Simulation summary

Formula; System; Functional; Hole mass (harmonic mean over directions) [m_e]
B1 ClLi; at 2 GPa; DFT-PBEsol; 1.225